Calculated properties

When MgHfN2 (I41/amd) is calculated with DFT-r2SCAN, the frequency of the strongest IR mode is 379 1/cm, the I_IR of the strongest band is 2782 km/mol, the sum of IR intensities is 7476 km/mol and the highest LO frequency of the IR-active modes is 723 1/cm.